| formula | space group | method | remark | total magnetic moment [μB/formula unit] |
|---|---|---|---|---|
| TiTa2CrN4 | R3m | PBEsol | another spin order may be lower | 1.86 |
| Ti₃Si₅C₈ | #156 | rev-vdW-DF2 | - | 0.44 |
| HfNbS3 | C2/m | r²SCAN | - | 0.02 |
| Mn₅GeB₂ | #140 | r²SCAN | - | 10.67 |